DFT results

Y8As3Se5 (space group R-3m) by r²SCAN -> energy above hull 0.0 meV/atom, cohesive energy 5.38 eV/atom, states at Fermi level 0.30 per eV per atom, unenhanced Sommerfeld coefficient 11.5 mJ/(mol K²), density 5.69 g/cm³
Ir₂CuGe (space group Fm3̄m) by r²SCAN -> energy above hull 77 meV/atom, cohesive energy 5.60 eV/atom, states at Fermi level 0.30 per eV per atom, unenhanced Sommerfeld coefficient 2.80 mJ/(mol K²), density 16.22 g/cm³, formation energy with spin-orbit coupling -0.066 eV/atom